DFT results

At the time-dependent LDA level, Tc$_3$B$_4$C [P6$_3$/mmc] shows a main peak position of the TDDFT energy-loss function of 27.9 eV.
According to time-dependent LDA, AlCs₃Cl₆ [Fm-3m] has a main peak position of the TDDFT energy-loss function of 21.6 eV.
According to time-dependent LDA, IrAl$_3$ [P6$_3$/mmc] has a main peak position of the TDDFT energy-loss function of 18.9 eV.
According to time-dependent LDA, Rb$_2$ThCl$_6$ [P-3m1] has a main peak position of the TDDFT energy-loss function of 24.3 eV.
According to time-dependent LDA, K$_3$SrAg [Cmcm] has a main peak position of the TDDFT energy-loss function of 4 eV.
At the time-dependent r2SCAN level, PtB [P63/mmc] shows a main peak position of the TDDFT energy-loss function of 28.7 eV.